Compound	Symmetry	Theory	Result
Pd6Zn2P	P-62m	r2SCAN	energy above the convex hull 56 meV per atom; cohesive energy 3.91 eV/atom; density of states at the Fermi level 0.41 per eV per atom; γ_band 8.82 mJ/(mol K²); volumetric mass density 10.21 g/cm^3
Ni14MnV	P4/mmm	r2SCAN	energy above the convex hull 32 meV per atom; cohesive energy 4.64 eV/atom; density of states at the Fermi level 1.21 per eV per atom; γ_band 45.4 mJ/(mol K²); volumetric mass density 8.92 g/cm^3
Ga4IrRu2	I4/mmm	r2SCAN	energy above the convex hull 54 meV per atom; cohesive energy 4.84 eV/atom; density of states at the Fermi level 0.20 per eV per atom; γ_band 3.36 mJ/(mol K²); volumetric mass density 10.67 g/cm^3; formation energy with SOC -0.386 eV/atom
V5Mo4Re	P4/mmm	r2SCAN	energy above the convex hull 9 meV per atom; cohesive energy 5.55 eV/atom; density of states at the Fermi level 0.54 per eV per atom; γ_band 12.8 mJ/(mol K²); volumetric mass density 9.66 g/cm^3; formation energy with SOC -0.199 eV/atom
CsPa2S5	Immm	r2SCAN+rVV10	energy above the convex hull 16 meV per atom; cohesive energy 5.61 eV/atom; density of states at the Fermi level 0.28 per eV per atom; γ_band 5.28 mJ/(mol K²); volumetric mass density 6.04 g/cm^3; formation energy with SOC -1.881 eV/atom
W2YSi2	I4/mmm	r2SCAN	energy above the convex hull 89 meV per atom; cohesive energy 6.28 eV/atom; density of states at the Fermi level 0.67 per eV per atom; γ_band 7.90 mJ/(mol K²); volumetric mass density 9.72 g/cm^3; formation energy with SOC -0.394 eV/atom
PdCu2Te4	Imma	r2SCAN	energy above the convex hull 68 meV per atom; cohesive energy 3.12 eV/atom; density of states at the Fermi level 0.58 per eV per atom; γ_band 9.66 mJ/(mol K²); volumetric mass density 7.24 g/cm^3; formation energy with SOC -0.128 eV/atom
Pd4PtCu4	I4/mmm	r2SCAN	energy above the convex hull 32 meV per atom; cohesive energy 4.28 eV/atom; density of states at the Fermi level 0.55 per eV per atom; γ_band 11.70 mJ/(mol K²); volumetric mass density 11.89 g/cm^3; formation energy with SOC -0.091 eV/atom
InZnYCa	F-43m	r2SCAN	energy above the convex hull 50 meV per atom; cohesive energy 2.98 eV/atom; density of states at the Fermi level 0.40 per eV per atom; γ_band 3.80 mJ/(mol K²); volumetric mass density 5.04 g/cm^3
Ga4Pt5Sr2	Fmmm	r2SCAN	energy above the convex hull 23 meV per atom; cohesive energy 4.86 eV/atom; density of states at the Fermi level 0.30 per eV per atom; γ_band 7.7 mJ/(mol K²); volumetric mass density 11 g/cm^3; formation energy with SOC -0.890 eV/atom
CaScAl	P63/mmc	r2SCAN	energy above the convex hull 122 meV per atom; cohesive energy 3.43 eV/atom; density of states at the Fermi level 0.22 per eV per atom; γ_band 1.56 mJ/(mol K²); volumetric mass density 2.48 g/cm^3
PtIrTiMg	F-43m	r2SCAN	energy above the convex hull 94 meV per atom; cohesive energy 5.64 eV/atom; density of states at the Fermi level 0.64 per eV per atom; γ_band 6.00 mJ/(mol K²); volumetric mass density 12.63 g/cm^3; formation energy with SOC -0.822 eV/atom
Al2Ga9Mg	P6/mmm	r2SCAN	energy above the convex hull 144 meV per atom; cohesive energy 2.77 eV/atom; density of states at the Fermi level 0.42 per eV per atom; γ_band 11.9 mJ/(mol K²); volumetric mass density 5.47 g/cm^3
V5W4Fe	P4/mmm	r2SCAN	energy above the convex hull 21 meV per atom; cohesive energy 6.06 eV/atom; density of states at the Fermi level 0.55 per eV per atom; γ_band 13.0 mJ/(mol K²); volumetric mass density 12.31 g/cm^3; formation energy with SOC -0.063 eV/atom
Sn6Co4Zr	I-42m	r2SCAN	energy above the convex hull 131 meV per atom; cohesive energy 4.03 eV/atom; density of states at the Fermi level 0.49 per eV per atom; γ_band 12.8 mJ/(mol K²); volumetric mass density 8.55 g/cm^3; formation energy with SOC -0.012 eV/atom
Cu2PdMg8	C2/m	r2SCAN	energy above the convex hull 56 meV per atom; cohesive energy 2.48 eV/atom; density of states at the Fermi level 0.33 per eV per atom; γ_band 8.6 mJ/(mol K²); volumetric mass density 3.48 g/cm^3
Ca6PdIn3	P21/m	r2SCAN	energy above the convex hull 53 meV per atom; cohesive energy 2.88 eV/atom; density of states at the Fermi level 0.46 per eV per atom; γ_band 10.7 mJ/(mol K²); volumetric mass density 3.98 g/cm^3
Pt3PdMg2Si4	P-4m2	r2SCAN	energy above the convex hull 100 meV per atom; cohesive energy 4.95 eV/atom; density of states at the Fermi level 0.43 per eV per atom; γ_band 10.2 mJ/(mol K²); volumetric mass density 8.74 g/cm^3; formation energy with SOC -0.622 eV/atom
Ru4V3Ti	Pmmm	r2SCAN	energy above the convex hull 26 meV per atom; cohesive energy 5.92 eV/atom; density of states at the Fermi level 0.93 per eV per atom; γ_band 17.60 mJ/(mol K²); volumetric mass density 9.18 g/cm^3
AlAuSc2	P4/mmm	r2SCAN	energy above the convex hull 47 meV per atom; cohesive energy 4.42 eV/atom; density of states at the Fermi level 0.51 per eV per atom; γ_band 4.76 mJ/(mol K²); volumetric mass density 6.67 g/cm^3; formation energy with SOC -0.665 eV/atom
ZnHfMg14	Amm2	r2SCAN	energy above the convex hull 66 meV per atom; cohesive energy 1.95 eV/atom; density of states at the Fermi level 0.40 per eV per atom; γ_band 15.2 mJ/(mol K²); volumetric mass density 2.80 g/cm^3; formation energy with SOC 0.035 eV/atom
Ir3YSi7	R-3c	r2SCAN	energy above the convex hull 0.0 meV per atom; cohesive energy 6.04 eV/atom; density of states at the Fermi level 0.012 per eV per atom; γ_band 0.3 mJ/(mol K²); volumetric mass density 8.57 g/cm^3; formation energy with SOC -0.744 eV/atom
Gd2Ni7	R-3m	r2SCAN	energy above the convex hull 0.0 meV per atom; cohesive energy 4.82 eV/atom; density of states at the Fermi level 0.78 per eV per atom; γ_band 16.47 mJ/(mol K²); volumetric mass density 9.62 g/cm^3
ZnPd9Nb2	P4/mmm	r2SCAN	energy above the convex hull 16 meV per atom; cohesive energy 4.70 eV/atom; density of states at the Fermi level 0.22 per eV per atom; γ_band 6.4 mJ/(mol K²); volumetric mass density 11.12 g/cm^3